## CsZnInF6 (P312, trigonal)
PBEsol results
lowest optical phonon at the zone centre (negative if imaginary): 55.40 cm⁻¹
mean electronic relative permittivity: 2.145
long-wavelength refractive index (mean over directions): 1.464
birefringence (extraordinary less ordinary index): -0.038

## C7H10O5 (P1, triclinic)
revPBE0 results
calculated band gap: 7.47 eV

## Zr3NiPt2Zn2Al (Amm2)
r²SCAN results
remark: metallic, and in good metals electrons carry most of the heat
bulk over shear modulus: 2.76
longitudinal sound speed: 4.90 km/s
transverse sound speed: 2.42 km/s
mean sound speed: 2.72 km/s
Debye temperature: 316 K
minimum lattice thermal conductivity: 0.82 W/(m K)

## Ba3Ge6O12N2 (P-3, trigonal), electron transport
HSE06+SOC results
Seebeck coefficient at 300 K (doping 1e+18 per cm³): -378 μV/K
Seebeck coefficient at 300 K (doping 1e+19 per cm³): -190 μV/K
Seebeck coefficient at 300 K (doping 1e+20 per cm³): -57 μV/K

## ordered BaSe0.2S0.8 (Immm, orthorhombic), positive charge carriers (holes)
r2SCAN+SOC results
Seebeck coefficient at 300 K (doping 1e+18 per cm³): 608 μV/K
Seebeck coefficient at 300 K (doping 1e+19 per cm³): 412 μV/K
Seebeck coefficient at 300 K (doping 1e+20 per cm³): 231 μV/K
Seebeck coefficient at 300 K (doping 1e+21 per cm³): 79 μV/K

## I4/mcm Fe2B(101) on Fm-3m NaBr(100)
r2SCAN+rVV10 results
remark: this method failed a lab check: work of separation
work of separation: 0.57 J/m²

## Cs3TlCa2Br9 (P-3m1, trigonal)
r2SCAN+rVV10 results
calculated band gap: 0.24 eV

## B2 CoAl (Pm-3m), dilute Si solute
r²SCAN results
remark: it replaces Al
heat of solution at saturation: 0.08 eV
change of volume: -2.5 Å³ per solute atom

## MnAuInTe3 (Cmcm, orthorhombic)
r2SCAN+rVV10 results
states at the Fermi level per eV per atom of its element (Mn 3d): 0.19
states at the Fermi level per eV per atom of its element (Au 5d): 0.12
states at the Fermi level per eV per atom of its element (In 5s): 0.24
states at the Fermi level per eV per atom of its element (In 5p): 0.14
states at the Fermi level per eV per atom of its element (Te 5s): 0.010
states at the Fermi level per eV per atom of its element (Te 5p): 0.35

## argutite (GeO2), Al(Ge) center
r2SCAN with HSE06 band edges results
remark: further charges may be stable
emission width at 300 K (electron capture at charge 0): 0.67 eV

## HfSnWSe6 (P1, triclinic)
r2SCAN+rVV10 results
volume: 26.7 Å³/atom

## RbScTe2 (P63/mmc)
PBEsol results
elastic constant C13: 20.28 GPa
elastic constant C33: 59.52 GPa
elastic constant C44: 20.83 GPa
Poisson's ratio (Hill average): 0.257
longitudinal speed of sound in a polycrystal: 3.438 km/s
transverse speed of sound in a polycrystal: 1.966 km/s

## AgZn2AlO4 (I-42m, tetragonal)
r²SCAN results
remark: signs depend on the cell's orientation
electrons' part of the Pockels coefficient (r63): -4.87 pm/V
electrons' part of the Pockels coefficient (r41): -5.05 pm/V

## C11H8CdClN3S (P-1, triclinic)
r2SCAN+rVV10 results
elastic constant (C11): 16.1 GPa
elastic constant (C12): 13.6 GPa
elastic constant (C13): 7.7 GPa
elastic constant (C22): 39.6 GPa
elastic constant (C23): 13.6 GPa
elastic constant (C33): 42.9 GPa

## LiLuTiO4 (Pnma, orthorhombic)
an independent-particle absorption spectrum (r2SCAN, shifted to HSE06's gap) results
photon energy at which absorption reaches 1 per μm: 4.10 eV
long-wave birefringence by independent particles: 0.116
spread of the onset of absorption between polarisations: 0.13 eV
long-wave refractive index by independent particles: 2.10
electronic permittivity by independent particles: 4.41
absorption coefficient at 589 nm: 0.00 per μm

## CsYO2 (P6_3/mmc, hexagonal)
HSE06 results
calculated least direct gap: 4.52 eV